DFT results

crystal; symmetry; case; theory; result
monoclinic SiSeS; P21/c, no. 14; P atom occupying a Si lattice site (P(Si)); hybrid DFT (HSE06); "ε(+1/0) − Ev 2.08 eV; Ec − ε(+1/0) 1.62 eV; ε(0/-1) − Ev 2.09 eV; Ec − ε(0/-1) 1.60 eV"
tetragonal V5Cr4Pd; P4/mmm, no. 123; -; DFT (r2SCAN); "stiffness coefficient c11 247 GPa; stiffness coefficient c12 69.6 GPa; stiffness coefficient c13 87.2 GPa; stiffness coefficient c33 246 GPa; stiffness coefficient c44 41.8 GPa; stiffness coefficient c66 35.0 GPa"